| crystal | symmetry | system | theory | defect emission peak energy [eV] | classical capture barrier [eV] |
|---|---|---|---|---|---|
| rock-salt MgS | Fm-3m | Ge on S's site | r2SCAN, against HSE06's band edges | 1.24 | 0.57 |